First-principles data

r2SCAN+rVV10 gives orthorhombic Cs<sub>2</sub>KAlSb<sub>2</sub> (Ibam) an electric field gradient V<sub>zz</sub> at Cs of -7.82 ×10²¹ V/m², a Cs-site field-gradient asymmetry parameter of 0.58, an absolute value of the nuclear quadrupole coupling constant of cesium of 0.648 MHz, a highest pure quadrupole resonance frequency of cesium of 0.134 MHz, an electric field gradient V<sub>zz</sub> at K of -2.77 ×10²¹ V/m² and a K-site field-gradient asymmetry parameter of 0.85.

DFT (r2SCAN) gives Cs4(HSeO4)2(H3AsO4)(SeO4) (P21) an electric field gradient V<sub>zz</sub> at As of -9.16 ×10²¹ V/m², an As-site field-gradient asymmetry parameter of 0.12, an absolute value of the nuclear quadrupole coupling constant of arsenic of 68.9 MHz and a highest pure quadrupole resonance frequency of arsenic of 34.5 MHz.